Computed values

When Sc6VO12 in R-3 is calculated with HSE06 hybrid DFT, the calculated energy gap for one spin direction is 3.34 eV. When conduction-band electrons in Ba2ZnBi2 in Ibam is calculated with HSE06 with spin–orbit coupling, the thermoelectric power at 600 K and a carrier density of 1e+18 cm⁻³ is 26 μV K⁻¹, the thermoelectric power at 600 K and a carrier density of 1e+19 cm⁻³ is 19 μV K⁻¹, the thermoelectric power at 600 K and a carrier density of 1e+20 cm⁻³ is -50 μV K⁻¹ and the thermoelectric power at 600 K and a carrier density of 1e+21 cm⁻³ is -65 μV K⁻¹. When a lithium dopant on a magnesium site in MgCdSe2 in P-4m2 is calculated with r2SCAN+rVV10, against HSE06's band edges, the ionization energy of the deepest defect level, measured from the nearer band edge is 0.57 eV, the acceptor level position above E_v is 0.57 eV, the classical capture barrier is 1.15 eV and the E_peak of the acceptor emission is 1.46 eV. We ran r2SCAN meta-GGA on Mg3Au4Ge in R-3m and found that its resistivity × MFP, worst axis is 14.6 ×10⁻¹⁶ Ω m². We ran r2SCAN meta-GGA on the (100) surface of tetragonal perovskite TiSnO3 in P4mm (ending in TiO2 over SnO and, on the other side, ending in SnO over TiO2) and found that its avg. surface energy γ_s is 0.74 J m⁻² and its mean direction-averaged surface stress (tensile positive) is 1.7 N/m. When SrIrCl6 in C2/c is calculated with r2SCAN+rVV10, the EFG tensor eigenvalue V_zz for Sr is 2.72 ×10²¹ V/m², the η of the EFG at Sr is 0.09, the Sr NQCC (absolute value) is 20.1 MHz and the max. NQR freq. (Sr) is 3.35 MHz. We ran r2SCAN meta-GGA on ScZr2Co2 in P4/mbm and found that its average volume per atom is 17.8 Å³/atom. When Y3MnO6 in Cmc21 is calculated with r2SCAN+U, the energy above the convex hull is 80 meV atom⁻¹ and the ρ_calc is 5.32 g/cm3. When electrons in NaLi3Si6 in Pnma is calculated with HSE06 with spin–orbit coupling, the thermoelectric power at 300 K and a carrier density of 1e+18 cm⁻³ is -588 μV K⁻¹, the thermoelectric power at 300 K and a carrier density of 1e+19 cm⁻³ is -391 μV K⁻¹, the thermoelectric power at 300 K and a carrier density of 1e+20 cm⁻³ is -198 μV K⁻¹ and the thermoelectric power at 300 K and a carrier density of 1e+21 cm⁻³ is -42 μV K⁻¹. We ran r2SCAN+rVV10 on HfSi(001) [Pnma]/CaGe2O5(100) [P-1] and found that its shortest distance across the interface is 2.15 Å and its dipole-induced potential shift at the interface is -2.45 eV. We ran r2SCAN+rVV10 with HSE06 band edges on a PtS(110) [P42/mmc]/CdTe(110) [F-43m] junction and found that its valence band offset (film relative to the substrate) is -0.17 eV and its conduction band offset (film relative to the substrate) is 0.11 eV. We ran r2SCAN meta-GGA on ZnGa4Al in C2/c and found that its DOS at E_F is 0.37 per eV per atom. When AuTaWTe5 in Pm is calculated with r2SCAN+rVV10, the net magnetization is 0.00 μ_B/atom. We ran r2SCAN meta-GGA on amorphous Ge21Sn12Se67 (remark: a learned potential made the glass) and found that its static dielectric constant is 10.174. We ran DFT (PBEsol) on Hf2TiGeO8 in C222 (remark: doubtful: two programs disagree under PBEsol) and found that its low-frequency dielectric constant is 29.2. We ran WC on TiNb3C4 in Pm-3m (in the Nb3CrC4 lattice) and found that its DOS within ~0.2 eV of E_F is 0.332 states/eV per atom. When N on O's site in Li3Zn2SbO6 in C2/m (site 8j at 0.23 0.34 0.74, in the growth that favours it most) is calculated with r2SCAN with HSE06 band edges, the defect formation energy at the valence band maximum (q = 0) is 3.18 eV and the defect formation energy at the valence band maximum (q = -1) is 5.16 eV. When Mn5S8 in C2/m is calculated with r2SCAN meta-GGA, the intraband plasma frequency is 2.08 eV, the root-mean-square Fermi velocity is 2.89 ×10⁵ m/s, the ρ_0λ product is 34.7 ×10⁻¹⁶ Ω m², the lowest Drude plasma frequency is 1.64 eV, the maximum plasma frequency is 2.48 eV and the product of resistivity and electron mean free path along the most favourable axis is 26.3 ×10⁻¹⁶ Ω m². When Ba3PtAg2 in P2/m is calculated with r2SCAN meta-GGA, the CIE 1976 lightness is 67, the a* is 5, the b* coordinate in CIELAB colour space is 8 and the C* is 9. We ran r2SCAN meta-GGA on CaZn3(CO3)4 in R32 and found that its energy above the convex hull is 16 meV atom⁻¹, its cohesive energy is 5.33 eV/atom and its ρ_calc is 3.86 g/cm3. We ran DFT (PBEsol) on Ni2Cu2Al in I4/mmm ((001)-plane biaxial strain: -2%) (remark: without LO-TO splitting) and found that its highest optical phonon frequency at Γ is 342 cm^-1. We ran r2SCAN, with independent particles on T′-La2CuO4 in I4/mmm and found that its k_film(193 nm) is 0.97, its real part of the film's complex refractive index at 193 nm is 2.35 and its thickness giving an optical density (OD) of 3 at a wavelength of 193 nm is 107 nm. We ran r2SCAN meta-GGA on LaMg4Rh in Pmma and found that its La 5d projected DOS at the Fermi level (states/eV per La atom) is 1.09, its La 4f projected DOS at the Fermi level (states/eV per La atom) is 0.093 and its Rh 4d projected DOS at the Fermi level (states/eV per Rh atom) is 0.30. We ran r2SCAN+U+rVV10 (on a learned potential's structures, which DFT didn't relax again where its forces were small, with any size correction from that potential's own relaxations) on VMoO5 in P4/n and found that its lowest energy barrier for long-range migration of interstitial Cu is 0.5 eV. When CaY4Se5 in R-3m is calculated with r2SCAN meta-GGA, the B_0 is 74 GPa. When non-crystalline germanium-tellurium-selenium (43 at.% Ge, 33 at.% Te and 24 at.% Se) is calculated with r2SCAN+rVV10 (remark: a learned potential made the glass; its conductivities tend to be high), the Cahill minimum lattice thermal conductivity at 300 K is 0.29 W/(m K), the high-temperature k_min from the Cahill model is 0.30 W/(m K), the speed of sound (longitudinal) is 2.47 km/s and the transverse speed of sound is 1.36 km/s. We ran r2SCAN with spin–orbit coupling on MnNiAs in F-43m and found that its Mn orbital moment for magnetization along the a axis is 0.012 μB and its Ni orbital moment for magnetization along the a axis is 0.004 μB. We ran HSE06 with spin–orbit coupling on holes in SrTa2O6 in C2/m and found that its largest ratio of power factor to scattering time at 300 K is 23 ×10¹⁰ W/(m K² s), its largest ratio of power factor to scattering time at 600 K is 37 ×10¹⁰ W/(m K² s) and its largest ratio of power factor to scattering time at 900 K is 39 ×10¹⁰ W/(m K² s). When SrAu4Al2 in I4/mmm is calculated with r2SCAN meta-GGA, the resistivity × MFP, worst axis is 19.3 ×10⁻¹⁶ Ω m². When W3Mo5 in P-4m2 (on the lattice of Ta3Mo5) is calculated with DFT-LDA (remark: doubtful: the average over energy may be far from the value at the Fermi level itself, and can even change the other way), the DOS within ~0.2 eV of E_F is 0.599 states/eV per atom. When ZrHg in P4/mmm is calculated with r2SCAN meta-GGA, the slope of ln(magnetic moment) vs. ln(volume) is 1.27 and the bulk modulus is 109 GPa. When BaZrO3(100) [Pm-3m]/GaAs(100) [F-43m], lattice match 2 is calculated with r2SCAN+rVV10, the work of separation is 1.23 J m⁻², the shortest distance across the interface is 1.89 Å and the dipole-induced potential shift at the interface is -0.953 eV.